First-principles data

tetragonal YZr2Pt2AuSb4 (space group I-42d) by r²SCAN with independent particles and HSE06's gap → polarization anisotropy of the absorption onset 0.02 eV, independent-particle electronic dielectric constant 25.22, theoretical maximum solar cell efficiency for a film 30 nm thick 14.5 %, optical absorption coefficient α at 589 nm 69.59 per μm
orthorhombic AlNb3O9 (aluminum niobium oxide) (space group Pmc2_1) by DFT-r2SCAN → mean atomic volume 11.8 Å³/atom